At the r2SCANh level, Ba3CdTa2O9 (space group P-3m1) shows a unit cell volume of 216.8 Å³ and a number of atoms in the cell of 15.

At the DFT-PBE level, rhombohedral LaO (lanthanum monoxide) (space group R-3m) shows a unit cell volume (hexagonal axes, Z = 6) of 299.4 Å³ and a volume per atom of 24.95 Å³.

According to DFT-r2SCAN, ZrMoP4 (space group Cm) has a conventional cell volume (12 atoms) of 196.9 Å³ and a volume per atom of 16.41 Å³.

According to DFT-PBEsol, orthorhombic CaO2 (calcium peroxide) (space group Pna21) has a unit cell volume of 147.3 Å³ and a number of atoms in the cell of 12.

According to DFT-r2SCAN, Mg4HfO6 (space group C2) has a cell volume (Z = 2) of 233.6 Å³.

According to DFT-r2SCAN, tetragonal NiAl3Ge3 (space group P4/nmm) has a conventional cell volume of 239.4 Å³ and a number of atoms in the cell of 14.

At the r2SCAN+rVV10 level, monoclinic Na2ScPuTe4 (space group P2/m) shows a unit cell volume of 244.1 Å³ and a number of formula units Z of 1.

According to DFT-PBEsol, GaAg3 (space group P63/mmc) has a cell volume V (8 atoms) of 130.8 Å³ and a volume per atom of 16.35 Å³.

According to DFT-r2SCAN, antiperovskite Ca3NBi (space group Pm-3m) has a volume of the unit cell of 117.3 Å³ and a number of formula units Z of 1.

According to DFT-r2SCAN, BaSr2O3 (space group P-3m1) has a unit-cell volume (6 atoms) of 110.9 Å³.

At the MACE-MPA-0 (machine-learned potential) level, tetragonal Cd2Be3S5 (space group I-4m2) shows a cell volume (Z = 2) of 367.8 Å³.

At the DFT (LDA) level, cubic Ca2HgGe (space group Fm-3m) shows a volume of the unit cell of 374.9 Å³ and a number of formula units Z of 4.